## CoNiRu$_2$Y$_8$ in P422
DFT-r2SCAN results
cell volume: 288.7 Å³
number of formula units Z: 1

## C$_{12}$H$_{18}$Cd$_2$Cl$_4$N$_6$Te$_2$ in P$\bar{1}$
PET-OMat-S+D3(BJ) (machine-learned potential) results
unit cell volume (44 atoms): 561.6 Å³